Calculated properties

W4Ni11Pt (space group I-42m) by r²SCAN → a-axis lattice constant 6.481 Å, unit-cell parameter c 9.247 Å
Ta3VRu2 (space group Cmmm) by r²SCAN → computed band gap including spin-orbit coupling 0.00 eV
C2H3AgClN (space group P2_1/m, No. 11), under an applied pressure of 6 GPa by HSE06+D3(BJ) (remark: without LO-TO splitting) → highest Γ-point phonon frequency 3181 cm⁻¹
Nb2PS10 (space group P2_12_12, No. 18), self-trapped hole (STH) by r²SCAN+rVV10 → polaron stabilization energy 0.07 eV, height of the level above the top of the valence band 0.25 eV, energy cost of the lattice distortion 0.18 eV